Q: What does PET-OMat-S (machine-learned potential) give for HfTiNbN<sub>3</sub> [I4mm, tetragonal]?
A: The unit cell volume (12 atoms) is 131.0 Å³.